{"compound": "NiSbSn", "space_group": "No. 166", "method": "PBEsol+DMFT", "highest long-lived on-site d-electron moment in the paramagnetic (PM) phase [μB]": 0.056, "largest instantaneous d-electron local moment [μB]": 0.959, "QP mass enhancement": 1.143}
{"compound": "ordered Mg₀.₅Hg₀.₅S", "space_group": "No. 8", "method": "r2SCAN meta-GGA", "remark": "doubtful", "orientationally averaged effective hole mass (harmonic average) [m₀]": 1.154}
{"compound": "Pd₂In₃", "space_group": "No. 164", "system": "Ag-on-In substitution (11-fold site), 1 in 27", "method": "r2SCAN meta-GGA", "remark": "doubtful: the k-mesh, or the interpolation on it, may be too coarse", "unit cell dimension a [Å]": 4.546, "length of lattice vector c [Å]": 5.563}
{"compound": "RbYbO₂", "space_group": "No. 166", "method": "r2SCAN meta-GGA", "bulk modulus [GPa]": 91}